{"compound": "epsilon-Mn4N", "method": "GGA-PBEsol", "remark": "doubtful", "unit cell volume [Å³]": 50.10, "number of formula units Z": 1, "volume per atom [Å³]": 10.02}
{"compound": "monoclinic SbNS2F6", "space_group": "C2/m", "method": "PET-OMat-S+D3(BJ) (machine-learned potential)", "unit cell volume (20 atoms) [Å³]": 336.8}